Calculated properties

We ran PBEsol+DMFT on GdNi2B2C (gadolinium nickel borocarbide) (No. 139) and found that its electronic specific heat coefficient is 6.006 mJ/(mol K²).
We ran PBEsol+DMFT on Cd2WMoN4 (cadmium tungsten molybdenum nitride) (No. 187) and found that its electronic specific heat coefficient is 1.632 mJ/(mol K²).
When the (110) surface plane of MgZrNi2 intermetallic (No. 225) (d_slab = 4.4 Å) is calculated with PBEsol+DMFT, the electronic specific heat coefficient is 9.184 mJ/(mol K²).
We ran PBEsol+DMFT on RuI3 (ruthenium triiodide) (No. 193) (+1.5% shear deformation between [0001] and [1-100]) and found that its electronic specific heat coefficient is 14.632 mJ/(mol K²).
We ran PBEsol+DMFT on Co4Al3Si (P4/mmm) and found that its electronic specific heat coefficient is 23.448 mJ/(mol K²).
When B2 rhodium aluminide (RhAl) (No. 221) is calculated with PBEsol+DMFT, the electronic specific heat coefficient is 1.178 mJ/(mol K²).
We ran PBEsol+DMFT on B2 Mo0.5W0.5 (MoW) and found that its electronic specific heat coefficient is 2.968 mJ/(mol K²).
We ran PBEsol+DMFT on Heusler TaCo2Al (under biaxial strain of -1% in the (001) plane) and found that its electronic specific heat coefficient is 20.120 mJ/(mol K²).
When CoPtRu2Al4 intermetallic (No. 99) is calculated with PBEsol+DMFT, the electronic specific heat coefficient is 11.728 mJ/(mol K²).
When Fe3As (iron arsenide) (No. 221) is calculated with PBEsol+DMFT, the electronic specific heat coefficient is 177.08 mJ/(mol K²).
We ran PBEsol+DMFT on CrCo7 intermetallic (No. 123) and found that its electronic specific heat coefficient is 76.216 mJ/(mol K²).
When Ni3C (R-3c) is calculated with PBEsol+DMFT, the electronic specific heat coefficient is 8.244 mJ/(mol K²).